| formula | symmetry | case | method | energy of formation [eV per atom] |
|---|---|---|---|---|
| cubic ZrNiIrIn | F-43m | - | r²SCAN | -0.57 |
| trigonal KCaAsCl6 | P312 | - | r2SCAN+rVV10 | -1.80 |
| orthorhombic RbLi2(NH2)3 | Cmcm | - | r2SCAN+rVV10 | -0.54 |
| Y0.875Gd0.125TiO3 | Pnma | random solid solution | r2SCAN+U | -3.59 |